Simulation summary

| Crystal | Symmetry | System | Functional | Remark | Result |
|---|---|---|---|---|---|
| AgCu2AsTe4 | I-42m | - | DFT-r2SCAN | without scattering by electrons | lattice thermal conductivity along a at 300 K by the Boltzmann equation in r2SCAN 2.94 W/(m K); lattice thermal conductivity along b at 300 K by the Boltzmann equation in r2SCAN 2.94 W/(m K); lattice thermal conductivity along c at 300 K by the Boltzmann equation in r2SCAN 2.14 W/(m K); mean lattice thermal conductivity with one isotope of each element at 300 K by the Boltzmann equation in r2SCAN 2.69 W/(m K); lattice thermal conductivity in its best direction at 300 K by the Boltzmann equation in r2SCAN 2.94 W/(m K) |
| Ta₃NbO₁₀ | Cm | P = 8 GPa | optB88-vdW | doubtful: the cell's symmetry or starting geometry may have kept it from a lower structure | hole mass (harmonic mean over directions) 2.621 m_e |
| RbAgNiCl₆ | P312 | - | r2SCAN+U+rVV10 | - | volume 28.0 Å³/atom |
| amorphous Sb33Se36Te31 | - | - | r2SCAN+rVV10 | a learned potential made the glass | density 5.49 g/cm³ |
| YbCmTe₃ | Cmcm | - | DFT-HSE06 | - | calculated band gap 0.00 eV |
| bcc K(110)/cubic GaP(110) | - | - | r2SCAN+rVV10 | - | shortest distance across 3.12 Å; interface dipole -2.64 eV |
| Bi₇Ta₃O₁₈ | P1 | - | G0W0@HSE06 | - | least direct gap by G0W0 from HSE06 4.40 eV; excess of the least direct gap over the band gap by G0W0 from HSE06 0.19 eV |
| In2Ga2Te3Se3 | Cm | - | PET-OMat-S+D3(BJ) (machine-learned potential) | without LO-TO splitting | top optical phonon 244 cm-1 |
| La₂Ir₃Si | R3̄m | - | DFT-r2SCAN | - | width of hyperbolic range 0.00 eV; mean interband ε2 from 800 to 2500 nm 39 |
| Na₆TlCl₈ | Fm3̄m | - | DFT-HSE06 | - | calculated least direct gap 1.02 eV; calculated band gap with spin-orbit coupling 0.70 eV |
| CaMgAu₂Zn | I4̄m2 | - | DFT-r2SCAN | - | elastic constant (C11) 73.9 GPa; elastic constant (C12) 62.8 GPa; elastic constant (C13) 62.7 GPa; elastic constant (C33) 123 GPa; elastic constant (C44) 23.1 GPa; elastic constant (C66) 28.4 GPa |
| MgHfN₂ | I4₁/amd | hole carriers | HSE06 + spin-orbit coupling | - | highest power factor over relaxation time (300 K) 6.5 ×10¹⁰ W/(m K² s); highest power factor over relaxation time (600 K) 24 ×10¹⁰ W/(m K² s); highest power factor over relaxation time (900 K) 50 ×10¹⁰ W/(m K² s) |
| KSrZnF6 | Imma | - | DFT-r2SCAN | - | electron density of states mass 18 m_e; effective density of conduction states at 300 K 1.9e+21 per cm³; hole mass 3.3 m_e; hole density of states mass 4.5 m_e; effective density of valence states at 300 K 2.4e+20 per cm³; distance to the next valence band of its spin 0.02 eV |
| WC-type niobium(III) nitride | - | strained +1.5% in shear between [112̄0] and [11̄00] | DFT (LDA) | - | density of states within about 0.2 eV of the Fermi level 0.127 states/eV per atom; energy relative to the unstrained cell 1.454 meV/atom; shear stress 2.990 GPa |
| Mg₂Zr₃Au₃ | P6₃/mcm | - | DFT-r2SCAN | - | shear modulus 49.3 GPa; Young's modulus 129 GPa; Poisson ratio 0.31; density 9.58 g/cm³; hydrostatic bulk modulus 109 GPa; universal anisotropy index 0.15 |
| La3RhGa3 | C2/m | - | DFT-r2SCAN | - | electrons per atom (filled shells, La 5d) 2.1; band centre from the Fermi level (filled shells, La 5d) -1.77 eV; electrons per atom (filled shells, La 4f) 0.2; band centre from the Fermi level (filled shells, La 4f) -1.24 eV; electrons per atom (filled shells, Rh 4d) 8.3; band centre from the Fermi level (filled shells, Rh 4d) -2.43 eV |
| Zr-Ba-O glass (cation ratio Zr:Ba = 75:25) | - | - | r2SCAN+rVV10 | a learned potential made the glass; this method failed its lab check; its conductivities tend to be low | Allen-Feldman thermal conductivity at 300 K 0.766 W/(m K); thermal diffusivity at 300 K 0.344 mm²/s |
| AsOF | Cc | hole carriers | r2SCAN + spin-orbit coupling | - | Seebeck coefficient at 600 K (doping 1e+18 per cm³) 734 μV/K; Seebeck coefficient at 600 K (doping 1e+19 per cm³) 535 μV/K; Seebeck coefficient at 600 K (doping 1e+20 per cm³) 338 μV/K; Seebeck coefficient at 600 K (doping 1e+21 per cm³) 147 μV/K |
| Mg₂PuIrO₈ | Cmmm | - | r2SCAN shifted to the HSE06 gap | - | refractive index at long wavelengths 3.07; electronic permittivity 9.43; refractive index at 589 nm 2.69; birefringence at long wavelengths 1.454; birefringence at 589 nm 0.992; onset of direct absorption at 1 per μm 0.90 eV |
| Hf2PtSe3STe2 | Cm | - | rVV10 | - | volume 25.9 Å³/atom |
| Y2Mn12GaGe11 | P6mm | - | DFT-r2SCAN | - | field gradient Vzz (Ga) -3.16 ×10²¹ V/m²; field gradient's asymmetry (Ga) 0.00; quadrupole coupling size (Ga) 13.1 MHz; highest NQR line (Ga) 6.54 MHz |
| Zr3TiCo4Ge4 | Pm | +0.8% uniaxial strain along [100] | MACE-MPA-0 (machine-learned potential) | - | energy relative to the unstrained cell 0.529 meV/atom; uniaxial stress, positive in tension 1.363 GPa |
| CdZn₂O₃ | Cc | conduction-band electrons | r2SCAN + spin-orbit coupling | The undoped crystal's own electrons and holes change the coefficient by 10 μV/K or more up to 10¹⁸ per cm³ at 900 K, and the second set's often at heavier doping and lower temperature too. Those values hang on the gap, and on giving electrons and holes the same relaxation time. r2SCAN usually makes a gap too narrow. HSE06 gives these bands a gap of 1.72 eV | Seebeck coefficient at 600 K (doping 1e+18 per cm³) -323 μV/K; Seebeck coefficient at 600 K (doping 1e+19 per cm³) -153 μV/K; Seebeck coefficient at 600 K (doping 1e+20 per cm³) -54 μV/K |
| LiMgAlF6 | P312 | - | DD-RSH-CAM | - | calculated excess of the least direct gap over the band gap by DD-RSH-CAM 0.00 eV |
| Sr₂Mg₁₂Zn₇ | P6̄ | neutral Mg-site vacancy (V_{Mg}), 3j site at (0.39, 0.21, 0), Mg-rich conditions | DFT-r2SCAN | ends as Zn on Mg's site beside a vacancy of Zn | defect formation energy 0.44 eV |
| Sr₂Pd₃AgGa₄ | P4̄m2 | - | DFT-r2SCAN | - | electrons per atom (filled shells, Pd 4d) 9.4; band centre from the Fermi level (filled shells, Pd 4d) -3.31 eV; electrons per atom (filled shells, Ag 4d) 9.7; band centre from the Fermi level (filled shells, Ag 4d) -5.44 eV; electrons per atom (filled shells, Ga 4s) 1.4; band centre from the Fermi level (filled shells, Ga 4s) -6.37 eV |
| WMo₂Te₆ | P3m1 | - | r2SCAN+rVV10 | - | nearest neighbours (Mo–Te) 2.72 Å; nearest neighbours (W–Te) 2.72 Å |
| ScMg₅Pd₆ | P2/m | - | DFT-r2SCAN | - | unscreened plasma energy of free electrons 5.83 eV; least unscreened plasma energy over polarisations 5.05 eV; plasmonic quality −ε1/ε2 at 633 nm 0.81; sunlight absorbed by an opaque piece 29 %; daylight through a 10 nm film 37 %; width of hyperbolic range 0.00 eV |
| PdGeO4 | C2/m | Ge vacancy | r2SCAN+rVV10 with HSE06 band edges | - | zero phonon line (hole capture at charge -1) 1.86 eV; relaxation energy (hole capture at charge -1) 0.34 eV; mean phonon energy (hole capture at charge -1) 45 meV; lower bound on the Huang Rhys factor (hole capture at charge -1) 7.6; classical barrier to nonradiative capture (hole capture at charge -1) 1.67 eV; emission peak if radiative (hole capture at charge -1) 1.52 eV |
| HfNBr on MoTe2 | - | - | HSE06 with r2SCAN's spin-orbit shift | - | calculated lower sheet's gap 1.367 eV; calculated upper sheet's gap 2.972 eV |
| PbSn₄S₅(100) surface | I4 | 9.1 Å thick | DFT-PBEsol | - | surface energy 0.27 J/m2 |
| Ba₃Pd₃Zn₃GaSi₂ | Cm | - | DFT-PBEsol | - | lowest optical phonon at the zone centre (negative if imaginary) 40.09 cm⁻¹ |